{"compound": "LiIrS2", "space_group": "P-3m1", "method": "r2SCAN+D3(BJ)-ATM", "unit cell volume [Å³]": 62.41, "number of atoms in the cell": 4}
{"compound": "CsRbLiGaAs2", "space_group": "Pbcm", "method": "HSE06+D3", "unit cell volume [Å³]": 620.9, "number of formula units Z": 4}
{"compound": "Sn2GeSi5", "space_group": "Pm", "method": "PBEsol", "unit cell volume (8 atoms) [Å³]": 192.5}
{"compound": "trigonal Ba3O2Te", "space_group": "P-3m1, trigonal", "method": "PBEsol", "unit cell volume (6 atoms) [Å³]": 157.4}
{"compound": "rhombohedral Mg2HfB4 (magnesium hafnium boride)", "space_group": "R-3m, rhombohedral", "method": "r2SCAN", "unit cell volume (hexagonal axes) [Å³]": 242.3, "number of atoms in the cell": 21}
{"compound": "tetragonal Cu16AuB15S32", "space_group": "P-4, tetragonal", "method": "r2SCANh", "unit cell volume (64 atoms) [Å³]": 921.6}
{"compound": "CsCl-type FeCo", "method": "BEEF-vdW", "unit cell volume (Z = 1) [Å³]": 23.48}
{"compound": "triclinic Ag3AuCd2O8 (silver gold cadmium oxide)", "space_group": "P-1, triclinic", "method": "PBEsol", "unit cell volume [Å³]": 172.9, "number of formula units Z": 1, "volume per atom [Å³]": 12.35}
{"compound": "orthorhombic bismuth indate", "space_group": "Pnma, orthorhombic", "method": "r2SCAN", "unit cell volume (20 atoms) [Å³]": 274.8, "volume per atom [Å³]": 13.74}
{"compound": "cubic CeOSe", "space_group": "F-43m, cubic", "method": "SevenNet-0 (machine-learned potential)", "unit cell volume (Z = 4) [Å³]": 247.2}
{"compound": "tetragonal Ti2ZnN2 (titanium zinc nitride)", "space_group": "P4mm, tetragonal", "method": "PET-OMAD-S (machine-learned potential)", "unit cell volume (Z = 1) [Å³]": 72.54}
{"compound": "VBO4", "space_group": "P-43n", "method": "r2SCAN", "unit cell volume (Z = 6) [Å³]": 632.5}
{"compound": "CsNaPdO2", "space_group": "C2/m", "method": "MACE-MPA-0 (machine-learned potential)", "unit cell volume (Z = 4) [Å³]": 414.7}
{"compound": "monoclinic EuSi(PO4)2", "space_group": "C2/m, monoclinic", "method": "r2SCAN", "unit cell volume (Z = 2) [Å³]": 280.3}
{"compound": "monoclinic BeCd3Te3S", "space_group": "Cm, monoclinic", "method": "r2SCAN", "unit cell volume [Å³]": 463.1, "number of formula units Z": 2}
{"compound": "La3IrNi2Pb3", "space_group": "P-62m", "method": "r2SCAN", "unit cell volume [Å³]": 212.1, "number of atoms in the cell": 9, "volume per atom [Å³]": 23.56}
{"compound": "CdZn3Te3Se", "space_group": "Pmm2", "method": "Stillinger-Weber (force field)", "unit cell volume [Å³]": 225.4, "number of formula units Z": 1}
{"compound": "hexagonal Hf3AsPS3", "space_group": "P-6, hexagonal", "method": "optB88-vdW", "unit cell volume (8 atoms) [Å³]": 160.6}
{"compound": "orthorhombic Au2MnZrSe4 (gold manganese zirconium selenide)", "space_group": "Fmm2, orthorhombic", "method": "PET-OMat-S+D3(BJ) (machine-learned potential)", "unit cell volume (Z = 4) [Å³]": 821.1, "volume per atom [Å³]": 25.66}
{"compound": "trigonal HfSn4Se10 (hafnium tin selenide)", "space_group": "P-3m1, trigonal", "method": "HSE06+D3", "unit cell volume (Z = 1) [Å³]": 396.4}
{"compound": "hexagonal CaCuAs (calcium copper arsenide)", "space_group": "P63/mmc, hexagonal", "method": "r2SCAN+rVV10", "unit cell volume [Å³]": 117.4, "number of atoms in the cell": 6}
{"compound": "orthorhombic KBiHf2O6 (potassium bismuth hafnium oxide)", "space_group": "Pmm2, orthorhombic", "method": "SevenNet-0 (machine-learned potential)", "unit cell volume [Å³]": 144.3, "number of formula units Z": 1, "volume per atom [Å³]": 14.43}
{"compound": "hexagonal intermetallic K2Cu", "space_group": "P6/mmm, hexagonal", "method": "HSE06", "unit cell volume [Å³]": 119.6, "number of formula units Z": 1}
{"compound": "Pt5InAl4", "space_group": "P4/mmm", "method": "r2SCAN", "unit cell volume [Å³]": 151.2, "number of atoms in the cell": 10}
{"compound": "tetragonal sodium carbide", "space_group": "I41/acd, tetragonal", "method": "r2SCAN", "unit cell volume [Å³]": 565.8, "number of atoms in the cell": 32, "volume per atom [Å³]": 17.68}
{"compound": "orthorhombic Sc8AsPS4", "space_group": "Amm2, orthorhombic", "method": "PBEsol", "unit cell volume [Å³]": 514.6, "number of formula units Z": 2}
{"compound": "monoclinic Lu2S3O", "space_group": "Cm, monoclinic", "method": "MACE-MPA-0+D3(BJ) (machine-learned potential)", "unit cell volume (12 atoms) [Å³]": 235.0}
{"compound": "monoclinic intermetallic BaAg6Al2", "space_group": "C2/m, monoclinic", "method": "r2SCAN", "unit cell volume [Å³]": 389.3, "number of formula units Z": 2, "volume per atom [Å³]": 21.63}
{"compound": "rhombohedral NaSn3As4 (sodium tin arsenide)", "space_group": "R-3m, rhombohedral", "method": "r2SCAN", "unit cell volume (hexagonal axes) [Å³]": 579.6, "number of atoms in the cell": 24}
{"compound": "FePdNi", "space_group": "I4mm", "method": "MACE-MPA-0 (machine-learned potential)", "unit cell volume (6 atoms) [Å³]": 77.74}
{"compound": "trigonal TaTi3Bi2P2 (tantalum titanium bismuth phosphide)", "space_group": "P3m1, trigonal", "method": "PET-MAD-S 1.6 (machine-learned potential)", "unit cell volume (Z = 1) [Å³]": 150.1}
{"compound": "tetragonal LaBiO2Se", "space_group": "I4mm, tetragonal", "method": "PBEsol", "unit cell volume (10 atoms) [Å³]": 189.3}